Crystal; Symmetry; Case; Functional; Result
As2BiY3; P-3m1; biaxially strained by +0.8% in the (0001) plane; HSE06; computed band-gap energy 0.0 eV
ordered SnS0.25Se0.5Te0.25; C2/m; -; PET-OMAD-S (machine-learned potential); average volume per atom 27 Å³/atom